First-principles data

formula & symmetry & system & method & result \\
\hline
Cd4 Se3 Te1 & P-43m & electrons & HSE06 + spin-orbit coupling & largest ratio of power factor to scattering time at 300 K 1.3 ×10¹⁰ W/(m K² s); largest ratio of power factor to scattering time at 600 K 3.5 ×10¹⁰ W/(m K² s); largest ratio of power factor to scattering time at 900 K 6.3 ×10¹⁰ W/(m K² s) \\
LaLuGeN2O2 & P3m1 & - & PBEsol+SOC & theoretical energy band gap 1.37 eV \\
Ba5 Ga4 La3 O16 & P1 & - & DFT (r2SCAN) & magnetization M 0.03 μ_B/atom \\
CdS & P63mc & S on Cd's site, site 2b at 1/3 2/3 0.25, in the growth that favours it most & r2SCAN+rVV10 with HSE06 band edges & defect formation energy with E_F halfway between the VBM and CBM 2.09 eV \\